tetragonal Al2NP (P-4m2) by GGA-PBEsol => unit-cell volume (Z = 1) 59.83 Å³
hexagonal ZnIn2SnO6 (P-6m2) by r²SCAN => unit-cell volume (10 atoms) 127.5 Å³
monoclinic Mg3Zn2SSe4 (C2) by r²SCAN => unit-cell volume 481.0 Å³, number of formula units Z 2
rhombohedral SrSn2P2 (R-3m) by r²SCAN => unit-cell volume (hexagonal axes, Z = 3) 392.9 Å³
rhombohedral Mg2TiGeO6 (R3) by GGA-PBEsol => unit-cell volume (hexagonal axes) 300.0 Å³, number of formula units Z 3
double perovskite strontium copper tellurate by r²SCAN+U+rVV10 => unit-cell volume (20 atoms) 248.4 Å³, volume per atom 12.42 Å³
trigonal Ba2SnTe3 (P-3m1) by GGA-PBEsol => unit-cell volume (6 atoms) 229.8 Å³, volume per atom 38.30 Å³
trigonal LaAuCdSb2 (P3m1) by r²SCAN+SOC => unit-cell volume 149.2 Å³, number of atoms in the cell 5
tetragonal Cs2MoF5 (P4/mmm) by GGA-PBEsol (remark: not the ground state) => unit-cell volume (Z = 1) 179.3 Å³, volume per atom 22.41 Å³
triclinic Cu2ZrO4 (P-1) by r²SCAN => unit-cell volume 770.0 Å³, number of atoms in the cell 70
tetragonal NbPd9Sn2 (P4/mmm) by r²SCAN => unit-cell volume 189.2 Å³, number of formula units Z 1
orthorhombic CdZn4Se4Te (Imm2) by MACE-MPA-0+D3(BJ) (machine-learned potential) => unit-cell volume 499.7 Å³, number of formula units Z 2, volume per atom 24.98 Å³